Simulation summary

r2SCAN meta-GGA predicts that Sr2MgPd4Sb3 in P-4m2, no. 115 has an enthalpy of formation of -0.9 eV atom⁻¹.